Calculated properties

Q: What does DFT-r2SCAN give for Mn₂Co₄GaAl (P4/mmm, #123)?
A: The field gradient Vzz (Co) is -0.41 ×10²¹ V/m², the field gradient's asymmetry (Co) is 0.95, the quadrupole coupling size (Co) is 4.12 MHz, the highest NQR line (Co) is 0.797 MHz, the field gradient Vzz (Ga) is 0.18 ×10²¹ V/m² and the field gradient's asymmetry (Ga) is 0.00.

Task: estimate the DFT-r2SCAN result for Y₄SiAsSe₂ (P2/m, #10).
Answer: field gradient Vzz (Si) 0.25 ×10²¹ V/m², field gradient's asymmetry (Si) 0.66, field gradient Vzz (As) 1.41 ×10²¹ V/m², field gradient's asymmetry (As) 0.35, quadrupole coupling size (As) 10.6 MHz and highest NQR line (As) 5.43 MHz

Task: estimate the r2SCAN+rVV10 result for Na2CdGeS4 (I-4).
Answer: field gradient Vzz (Cd) 6.09 ×10²¹ V/m², field gradient's asymmetry (Cd) 0.01, field gradient Vzz (Ge) 3.15 ×10²¹ V/m², field gradient's asymmetry (Ge) 0.00, quadrupole coupling size (Ge) 14.9 MHz and highest NQR line (Ge) 2.49 MHz

Task: estimate the DFT-r2SCAN result for Ra₂ScReO₆ (Fm3̄m, #225).
Answer: field gradient Vzz (Ra) -0.61 ×10²¹ V/m², field gradient's asymmetry (Ra) 0.00, field gradient Vzz (Sc) -0.07 ×10²¹ V/m², field gradient's asymmetry (Sc) 0.00, quadrupole coupling size (Sc) 0.348 MHz and highest NQR line (Sc) 0.075 MHz

Task: estimate the DFT-r2SCAN result for LuBiCd₂O₆ (R3̄, #148).
Answer: field gradient Vzz (Lu) 6.58 ×10²¹ V/m², field gradient's asymmetry (Lu) 0.00, quadrupole coupling size (Lu) 555 MHz, highest NQR line (Lu) 119 MHz, field gradient Vzz (Bi) -4.58 ×10²¹ V/m² and field gradient's asymmetry (Bi) 0.00

Q: What does DFT-r2SCAN give for Hf₅Bi (Cmmm, #65)?
A: The field gradient Vzz (Bi) is 9.55 ×10²¹ V/m², the field gradient's asymmetry (Bi) is 0.15, the quadrupole coupling size (Bi) is 97.4 MHz and the highest NQR line (Bi) is 16.2 MHz.

Task: estimate the DFT-r2SCAN result for Y₃CF₃ (R3̄, #148).
Answer: field gradient Vzz (Y) 9.49 ×10²¹ V/m², field gradient's asymmetry (Y) 0.34, field gradient Vzz (C) -0.01 ×10²¹ V/m², field gradient Vzz (F) -1.06 ×10²¹ V/m² and field gradient's asymmetry (F) 0.47

Task: estimate the DFT-r2SCAN result for LaY₅S₆ (C2/m, #12).
Answer: field gradient Vzz (La) -0.79 ×10²¹ V/m², field gradient's asymmetry (La) 0.13, quadrupole coupling size (La) 3.91 MHz and highest NQR line (La) 0.837 MHz

Q: What does DFT-r2SCAN give for DyRh2Si2 (I4/mmm)?
A: The field gradient Vzz (Rh) is -1.46 ×10²¹ V/m², the field gradient's asymmetry (Rh) is 0.00, the field gradient Vzz (Si) is 0.73 ×10²¹ V/m² and the field gradient's asymmetry (Si) is 0.00.

Q: What does DFT-r2SCAN give for gallosilicate sodalite Na₄Ga₃Si₃O₁₂Cl?
A: The field gradient Vzz (Na) is -0.117 ×10²¹ V/m², the field gradient's asymmetry (Na) is 0.00, the quadrupole coupling size (Na) is 0.295 MHz, the highest NQR line (Na) is 0.147 MHz, the field gradient Vzz (Ga) is -1.12 ×10²¹ V/m² and the field gradient's asymmetry (Ga) is 0.00.

Task: estimate the DFT-r2SCAN result for DyMnGe (Pnma, #62).
Answer: field gradient Vzz (Mn) 1.57 ×10²¹ V/m², field gradient's asymmetry (Mn) 0.74, quadrupole coupling size (Mn) 12.5 MHz, highest NQR line (Mn) 3.46 MHz, field gradient Vzz (Ge) 5.28 ×10²¹ V/m² and field gradient's asymmetry (Ge) 0.22

Task: estimate the DFT-r2SCAN result for Hf₃Co₄Ge₂Si₂ (Immm, #71).
Answer: field gradient Vzz (Co) -4.15 ×10²¹ V/m², field gradient's asymmetry (Co) 0.52, quadrupole coupling size (Co) 42.1 MHz, highest NQR line (Co) 8.78 MHz, field gradient Vzz (Ge) 7.45 ×10²¹ V/m² and field gradient's asymmetry (Ge) 0.26

Task: estimate the DFT-r2SCAN result for LiMgIrCl₆ (P3̄1c, #163).
Answer: field gradient Vzz (Li) -0.03 ×10²¹ V/m², field gradient's asymmetry (Li) 0.00, quadrupole coupling size (Li) 0.029 MHz, highest NQR line (Li) 0.014 MHz, field gradient Vzz (Mg) 0.30 ×10²¹ V/m² and field gradient's asymmetry (Mg) 0.00

Q: What does DFT-r2SCAN give for Sr₃MgGe₂O₈ (C2/c, #15)?
A: The field gradient Vzz (Mg) is 1.11 ×10²¹ V/m², the field gradient's asymmetry (Mg) is 0.49, the quadrupole coupling size (Mg) is 5.33 MHz, the highest NQR line (Mg) is 1.53 MHz, the field gradient Vzz (Ge) is -6.52 ×10²¹ V/m² and the field gradient's asymmetry (Ge) is 0.70.

Q: What does r2SCAN+rVV10 give for Zr₃PTe₃ (P2₁/m, #11)?
A: The field gradient Vzz (P) is -0.24 ×10²¹ V/m² and the field gradient's asymmetry (P) is 0.74.

Task: estimate the r2SCAN+rVV10 result for AuSnGeTe3 (P21/m).
Answer: field gradient Vzz (Sn) -6.36 ×10²¹ V/m², field gradient's asymmetry (Sn) 0.24, field gradient Vzz (Ge) -3.69 ×10²¹ V/m², field gradient's asymmetry (Ge) 0.09, quadrupole coupling size (Ge) 17.5 MHz and highest NQR line (Ge) 2.91 MHz

Task: estimate the DFT-r2SCAN result for SrRh6Bi4 (P-6m2).
Answer: field gradient Vzz (Sr) -1.49 ×10²¹ V/m², field gradient's asymmetry (Sr) 0.00, quadrupole coupling size (Sr) 11.0 MHz and highest NQR line (Sr) 1.83 MHz

Q: What does DFT-r2SCAN give for K₂TeO₂F₄ (I4/m, #87)?
A: The field gradient Vzz (K) is 0.31 ×10²¹ V/m², the field gradient's asymmetry (K) is 0.00, the quadrupole coupling size (K) is 0.455 MHz, the highest NQR line (K) is 0.228 MHz, the field gradient Vzz (Te) is -49.2 ×10²¹ V/m² and the field gradient's asymmetry (Te) is 0.00.

Q: What does r2SCAN+rVV10 give for Pb4O2(SO4)(OH)2 (P-1)?
A: The field gradient Vzz (S) is 1.00 ×10²¹ V/m², the field gradient's asymmetry (S) is 0.87, the quadrupole coupling size (S) is 1.68 MHz and the highest NQR line (S) is 0.937 MHz.

Q: What does DFT-r2SCAN give for Zr₃NiPdAuAl₃ (P6̄, #174)?
A: The field gradient Vzz (Al) is 0.97 ×10²¹ V/m², the field gradient's asymmetry (Al) is 0.25, the quadrupole coupling size (Al) is 3.44 MHz and the highest NQR line (Al) is 1.02 MHz.

Task: estimate the DFT-r2SCAN result for Y2GaSi2 (C2/m).
Answer: field gradient Vzz (Ga) -3.39 ×10²¹ V/m², field gradient's asymmetry (Ga) 0.52, quadrupole coupling size (Ga) 14.0 MHz and highest NQR line (Ga) 7.31 MHz

Q: What does DFT-r2SCAN give for TaCo2Rh (P4/mmm)?
A: The field gradient Vzz (Ta) is 2.18 ×10²¹ V/m², the field gradient's asymmetry (Ta) is 0.00, the quadrupole coupling size (Ta) is 167 MHz, the highest NQR line (Ta) is 35.9 MHz, the field gradient Vzz (Co) is 4.42 ×10²¹ V/m² and the field gradient's asymmetry (Co) is 0.39.

Task: estimate the r2SCAN+rVV10 result for Cs₂BH₄ (P2₁/m, #11).
Answer: field gradient Vzz (B) 0.01 ×10²¹ V/m²

Q: What does r2SCAN+rVV10 give for C₁₄H₁₂CaN₂O₁₀ (P1̄, #2)?
A: The field gradient Vzz (Ca) is -1.18 ×10²¹ V/m², the field gradient's asymmetry (Ca) is 0.20, the quadrupole coupling size (Ca) is 1.17 MHz and the highest NQR line (Ca) is 0.249 MHz.

Task: estimate the r2SCAN+U+rVV10 result for CoPO₃F·3H₂O (P1̄, #2).
Answer: field gradient Vzz (P) 7.20 ×10²¹ V/m², field gradient's asymmetry (P) 0.16, field gradient Vzz (F) 16.6 ×10²¹ V/m² and field gradient's asymmetry (F) 0.03

Q: What does DFT-r2SCAN give for CsAcNb2O7 (P4/mmm)?
A: The field gradient Vzz (Nb) is -3.10 ×10²¹ V/m², the field gradient's asymmetry (Nb) is 0.00, the quadrupole coupling size (Nb) is 24.0 MHz and the highest NQR line (Nb) is 4.00 MHz.

Task: estimate the DFT-r2SCAN result for UIrGa (P6̄2m, #189).
Answer: field gradient Vzz (Ga) -5.58 ×10²¹ V/m², quadrupole coupling size (Ga) 23.1 MHz and highest NQR line (Ga) 11.7 MHz

Task: estimate the r2SCAN+rVV10 result for C₁₇H₁₆N₄S (P1̄, #2).
Answer: field gradient Vzz (S) 21.3 ×10²¹ V/m², field gradient's asymmetry (S) 0.07, quadrupole coupling size (S) 35.7 MHz and highest NQR line (S) 17.9 MHz

Task: estimate the DFT-r2SCAN result for Na2TlInS4 (P2/m).
Answer: field gradient Vzz (Tl) 2.89 ×10²¹ V/m², field gradient's asymmetry (Tl) 0.12, field gradient Vzz (In) 1.12 ×10²¹ V/m², field gradient's asymmetry (In) 0.01, quadrupole coupling size (In) 20.9 MHz and highest NQR line (In) 3.49 MHz

Q: What does DFT-r2SCAN give for Au₅Bi₄ (I4/mmm, #139)?
A: The field gradient Vzz (Bi) is 34.1 ×10²¹ V/m², the field gradient's asymmetry (Bi) is 0.45, the quadrupole coupling size (Bi) is 348 MHz and the highest NQR line (Bi) is 57.1 MHz.

Task: estimate the DFT-r2SCAN result for Zr₂IrIn (P4/mmm, #123).
Answer: field gradient Vzz (Zr) -0.56 ×10²¹ V/m², field gradient's asymmetry (Zr) 0.00, field gradient Vzz (In) -13.6 ×10²¹ V/m² and field gradient's asymmetry (In) 0.00

Task: estimate the DFT-r2SCAN result for MgRhCuGa (Pmmm).
Answer: field gradient Vzz (Mg) 1.19 ×10²¹ V/m², field gradient's asymmetry (Mg) 0.07, quadrupole coupling size (Mg) 5.72 MHz, highest NQR line (Mg) 1.71 MHz, field gradient Vzz (Rh) 1.05 ×10²¹ V/m² and field gradient's asymmetry (Rh) 0.16